Computed values

PdFeNi2O6 [R3, no. 146] by r2SCAN+U → vib. entropy (50 K) 6 J/(mol K), vib. entropy (100 K) 31 J/(mol K), vib. entropy (200 K) 103 J/(mol K), vib. entropy (298 K) 171 J/(mol K), vib. entropy (600 K) 322 J/(mol K), vib. entropy (1000 K) 443 J/(mol K)
P-phase MoCu2S4 by r2SCAN+rVV10 → vib. entropy (50 K) 23.1 J/(mol K), vib. entropy (100 K) 65.8 J/(mol K), vib. entropy (200 K) 143.5 J/(mol K), vib. entropy (298 K) 201.6 J/(mol K), vib. entropy (600 K) 315.7 J/(mol K), vib. entropy (1000 K) 402.5 J/(mol K)
CaO2 [C2/c, no. 15] by r2SCAN → vib. entropy (50 K) 1.8 J/(mol K), vib. entropy (100 K) 11.1 J/(mol K), vib. entropy (200 K) 36.9 J/(mol K), vib. entropy (298 K) 58.8 J/(mol K), vib. entropy (600 K) 104.7 J/(mol K), vib. entropy (1000 K) 141.3 J/(mol K)
BaSc2(P2O7)2 [P-1] by r2SCAN → vib. entropy (50 K) 29 J/(mol K), vib. entropy (100 K) 94 J/(mol K), vib. entropy (200 K) 233 J/(mol K), vib. entropy (298 K) 353 J/(mol K), vib. entropy (600 K) 630 J/(mol K), vib. entropy (1000 K) 872 J/(mol K)
monoclinic MoMnSr2O6 by r2SCAN+U → vib. entropy (50 K) 18 J/(mol K), vib. entropy (100 K) 65 J/(mol K), vib. entropy (200 K) 159 J/(mol K), vib. entropy (298 K) 234 J/(mol K), vib. entropy (600 K) 389 J/(mol K), vib. entropy (1000 K) 511 J/(mol K)
C6H6AgClO4 [Cmcm, no. 63] by r2SCAN+rVV10 → vib. entropy (50 K) 49 J/(mol K), vib. entropy (100 K) 110 J/(mol K), vib. entropy (200 K) 196 J/(mol K), vib. entropy (298 K) 265 J/(mol K), vib. entropy (600 K) 439 J/(mol K), vib. entropy (1000 K) 612 J/(mol K)
CrAgTeF2 [P4/mmm, no. 123] by r2SCAN → vib. entropy (50 K) 26.0 J/(mol K), vib. entropy (100 K) 65.5 J/(mol K), vib. entropy (200 K) 127.5 J/(mol K), vib. entropy (298 K) 171.0 J/(mol K), vib. entropy (600 K) 254.0 J/(mol K), vib. entropy (1000 K) 316.5 J/(mol K)
Nb3SBr7 [P3m1] by r2SCAN+rVV10 → vib. entropy (50 K) 44 J/(mol K), vib. entropy (100 K) 134 J/(mol K), vib. entropy (200 K) 278 J/(mol K), vib. entropy (298 K) 377 J/(mol K), vib. entropy (600 K) 562 J/(mol K), vib. entropy (1000 K) 701 J/(mol K)
InBr3 [C2/m] by r2SCAN+rVV10 → vib. entropy (50 K) 33.6 J/(mol K), vib. entropy (100 K) 78.0 J/(mol K), vib. entropy (200 K) 138.4 J/(mol K), vib. entropy (298 K) 176.4 J/(mol K), vib. entropy (600 K) 245.2 J/(mol K), vib. entropy (1000 K) 295.6 J/(mol K) [observed: standard entropy = 178.7 J/(mol K) (298 K)]
AuLiF6 [R-3, no. 148] by r2SCAN → vib. entropy (50 K) 20.0 J/(mol K), vib. entropy (100 K) 57.6 J/(mol K), vib. entropy (200 K) 131.2 J/(mol K), vib. entropy (298 K) 190.4 J/(mol K), vib. entropy (600 K) 313.6 J/(mol K), vib. entropy (1000 K) 412.0 J/(mol K)
Li3As [P63/mmc] by r2SCAN → vib. entropy (50 K) 6.0 J/(mol K), vib. entropy (100 K) 24.0 J/(mol K), vib. entropy (200 K) 63.2 J/(mol K), vib. entropy (298 K) 94.8 J/(mol K), vib. entropy (600 K) 158.8 J/(mol K), vib. entropy (1000 K) 208.4 J/(mol K)
Mg2Ba2As2O [C2/m, no. 12] by r2SCAN → vib. entropy (50 K) 32.2 J/(mol K), vib. entropy (100 K) 88.9 J/(mol K), vib. entropy (200 K) 178.5 J/(mol K), vib. entropy (298 K) 240.1 J/(mol K), vib. entropy (600 K) 356.3 J/(mol K), vib. entropy (1000 K) 443.8 J/(mol K)
MnCs3Cl5 [I4/mcm, no. 140] by r2SCAN+U+rVV10 → vib. entropy (50 K) 92.7 J/(mol K), vib. entropy (100 K) 200.7 J/(mol K), vib. entropy (200 K) 335.7 J/(mol K), vib. entropy (298 K) 421.2 J/(mol K), vib. entropy (600 K) 575.1 J/(mol K), vib. entropy (1000 K) 689.4 J/(mol K)
Ni3Fe [P63/mmc, no. 194] by r2SCAN → vib. entropy (50 K) 4.0 J/(mol K), vib. entropy (100 K) 24.4 J/(mol K), vib. entropy (200 K) 71.2 J/(mol K), vib. entropy (298 K) 106.0 J/(mol K), vib. entropy (600 K) 172.4 J/(mol K), vib. entropy (1000 K) 222.8 J/(mol K)
GaMnNd3S7 [P63, no. 173] by r2SCAN → vib. entropy (50 K) 40 J/(mol K), vib. entropy (100 K) 124 J/(mol K), vib. entropy (200 K) 272 J/(mol K), vib. entropy (298 K) 378 J/(mol K), vib. entropy (600 K) 578 J/(mol K), vib. entropy (1000 K) 728 J/(mol K)
Bi6Ca4O13 [Amm2, no. 38] by r2SCAN → vib. entropy (50 K) 71 J/(mol K), vib. entropy (100 K) 196 J/(mol K), vib. entropy (200 K) 430 J/(mol K), vib. entropy (298 K) 612 J/(mol K), vib. entropy (600 K) 978 J/(mol K), vib. entropy (1000 K) 1263 J/(mol K) [observed: standard entropy = 574.1 J/(mol K) (298.15 K, low-temperature heat capacity)]
ZnPtC4N4 [P42/mcm, no. 132] by r2SCAN → vib. entropy (50 K) 34 J/(mol K), vib. entropy (100 K) 80 J/(mol K), vib. entropy (200 K) 162 J/(mol K), vib. entropy (298 K) 226 J/(mol K), vib. entropy (600 K) 362 J/(mol K), vib. entropy (1000 K) 473 J/(mol K)
ordered Cd0.75Zn0.25Te [I-42m, no. 121] by r2SCAN+rVV10 → vib. entropy (50 K) 19.2 J/(mol K), vib. entropy (100 K) 42.0 J/(mol K), vib. entropy (200 K) 72.6 J/(mol K), vib. entropy (298 K) 91.6 J/(mol K), vib. entropy (600 K) 126.0 J/(mol K), vib. entropy (1000 K) 151.4 J/(mol K)
Cr4InAuS8 [F-43m, no. 216] by r2SCAN → vib. entropy (50 K) 36 J/(mol K), vib. entropy (100 K) 108 J/(mol K), vib. entropy (200 K) 258 J/(mol K), vib. entropy (298 K) 374 J/(mol K), vib. entropy (600 K) 602 J/(mol K), vib. entropy (1000 K) 777 J/(mol K)
Be2ZnS3 [Fdd2, no. 43] by r2SCAN → vib. entropy (50 K) 6.0 J/(mol K), vib. entropy (100 K) 26.4 J/(mol K), vib. entropy (200 K) 74.4 J/(mol K), vib. entropy (298 K) 117.0 J/(mol K), vib. entropy (600 K) 208.8 J/(mol K), vib. entropy (1000 K) 282.6 J/(mol K)
MgCa5Se6 [C2/m, no. 12] by r2SCAN+rVV10 → vib. entropy (50 K) 36 J/(mol K), vib. entropy (100 K) 137 J/(mol K), vib. entropy (200 K) 302 J/(mol K), vib. entropy (298 K) 413 J/(mol K), vib. entropy (600 K) 616 J/(mol K), vib. entropy (1000 K) 768 J/(mol K)
K5AgBi2 [R-3m] by r2SCAN+rVV10 → vib. entropy (50 K) 98.4 J/(mol K), vib. entropy (100 K) 204.8 J/(mol K), vib. entropy (200 K) 333.6 J/(mol K), vib. entropy (298 K) 411.2 J/(mol K), vib. entropy (600 K) 549.6 J/(mol K), vib. entropy (1000 K) 651.2 J/(mol K)
SiO2 [R-3, no. 148] by r2SCAN → vib. entropy (50 K) 3.9 J/(mol K), vib. entropy (100 K) 11.4 J/(mol K), vib. entropy (200 K) 28.2 J/(mol K), vib. entropy (298 K) 43.5 J/(mol K), vib. entropy (600 K) 81.0 J/(mol K), vib. entropy (1000 K) 114.9 J/(mol K) [observed: SiO2 (alpha, P3121): standard entropy = 41.84 J/(mol K) (298 K)]
monoclinic FeAsO4 [P21/c] by r2SCAN+U → vib. entropy (50 K) 7.2 J/(mol K), vib. entropy (100 K) 27.6 J/(mol K), vib. entropy (200 K) 72.6 J/(mol K), vib. entropy (298 K) 111.6 J/(mol K), vib. entropy (600 K) 197.4 J/(mol K), vib. entropy (1000 K) 268.8 J/(mol K) [observed: FeAsO4 (phase not stated): standard entropy = 161.54 J/(mol K) (298 K)]